When monoclinic Rb2AgSbS4 in P2_1/c is calculated with r2SCAN+rVV10 shifted to the HSE06 gap, the calculated onset above band gap is 0.10 eV, the onset of direct absorption at 10 per μm is 3.05 eV, the direct absorption at 589 nm is 0.00 per μm and the efficiency of an ideal solar cell 0.5 μm thick by direct absorption is 8.6 %.